First-principles data

Within DFT-HSE06, Mn3Co3Pt2Ni2 (#99) (remark: doubtful: the cell isn't fully relaxed; another spin order may be lower) is found to have a total magnetization per formula unit of 21.35 μ_B.